Computed values

BaAuGa2Sn (Imm2) was studied in r2SCAN, where its real part of the dielectric function at 633 nm equals -1.4 and its ε<sub>2</sub> at 633 nm equals 17.
YTe<sub>2</sub> (P4/nmm) was studied in r2SCAN+rVV10, where its real part of the dielectric function at 633 nm equals 5.4 and its ε<sub>2</sub> at 633 nm equals 4.2.
Zr<sub>3</sub>Rh<sub>2</sub>PdZn<sub>2</sub>Al (Amm2) was studied in r2SCAN, where its real part of the dielectric function at 633 nm equals 2.6 and its ε<sub>2</sub> at 633 nm equals 25.
Within r2SCAN+rVV10, Sn<sub>3</sub>Te (P4/mmm) is found to have a real part of the dielectric function at 633 nm of -29 and an ε<sub>2</sub> at 633 nm of 39.
Within r2SCAN+rVV10, La2Si2I (Imma) is found to have a real part of the dielectric function at 633 nm of 2.8 and an ε<sub>2</sub> at 633 nm of 14.
Within r2SCAN, Ca<sub>8</sub>RhAu<sub>2</sub> (C2/m) is found to have a real part of the dielectric function at 633 nm of -7.6 and an ε<sub>2</sub> at 633 nm of 8.4.
VCo<sub>2</sub>B<sub>4</sub> (Immm) was studied in r2SCAN, where its real part of the dielectric function at 633 nm equals 3.8 and its ε<sub>2</sub> at 633 nm equals 29.
Y3Rh3Ga8 (Immm) was studied in r2SCAN, where its real part of the dielectric function at 633 nm equals 1.8 and its ε<sub>2</sub> at 633 nm equals 21.